According to PET-OMAD-S (machine-learned potential), ordered Cd0.5Zn0.5S in P3m1 has a volume per atom of 21.9 Å^3/atom.
At the PBE+D3(BJ) level, a two-dimensional crystal of ordered Hf0.5Zr0.5S2 in P2/m (1-layer) shows an energy of cleavage of 0.40 J/m².